crystal; space group; theory; remark; result
Al2 Ba1 Ca1 Ga6; C222, no. 21; MACE-MPA-0 (machine-learned potential); -; "conventional cell volume 437.8 Å³; number of formula units Z 2; volume per atom 21.89 Å³"
AgCuZnSiS4; I-4; DFT-HSE06; -; "conventional cell volume 315.4 Å³; number of atoms in the cell 16"
Er1 In1 Ni1; P-62m, no. 189; r²SCAN+rVV10; -; conventional cell volume (9 atoms) 172.3 Å³
zinc-blende beryllium sulphide; F-43m, no. 216; mBEEF; -; "conventional cell volume 114.8 Å³; number of atoms in the cell 8; volume per atom 14.34 Å³"
SrAuZn2Ga; I4mm; DFT-r2SCAN; -; conventional cell volume (10 atoms) 206.9 Å³
In2S3; R-3c; DFT-PBEsol; -; "conventional cell volume (hexagonal axes) 656.3 Å³; number of atoms in the cell 30; volume per atom 21.88 Å³"
rhombohedral Sb; R-3m; PET-OMAD-S (machine-learned potential); -; conventional cell volume (hexagonal axes, 6 atoms) 178.6 Å³
ScBAl2N4; Pm; DFT-PBE; -; conventional cell volume (Z = 1) 83.33 Å³
CdS2; P-421m; r²SCAN+rVV10; -; "conventional cell volume 129.1 Å³; number of formula units Z 2"
Mg2Ge2PAs3; C2; DFT-PBEsol; -; conventional cell volume (16 atoms) 382.3 Å³
SiAs2; P3m1; r²SCAN+rVV10; -; "conventional cell volume (Z = 8) 534.5 Å³; volume per atom 22.27 Å³"
Fr1 I2 K1; R-3m, no. 166; TPSS; -; conventional cell volume (hexagonal axes, 12 atoms) 668.7 Å³
ordered ZrS1.5Se0.5; P3m1, no. 156; GFN1-xTB (tight binding); doubtful: it relaxed to a cell whose proportions differ from the given one's by over 8%; "conventional cell volume 130.5 Å³; number of atoms in the cell 6; volume per atom 21.75 Å³"
Ce1 Pd1 Si1; P6_3/mmc, no. 194; SevenNet-0 (machine-learned potential); -; "conventional cell volume 123.8 Å³; number of formula units Z 2"
LaBi5Sb2S12; P21/m; r²SCAN+rVV10; -; "conventional cell volume 997.6 Å³; number of atoms in the cell 40"
Ge1 Hf2 O8 Zr1; C222, no. 21; DFT-PBEsol; -; conventional cell volume (24 atoms) 314.9 Å³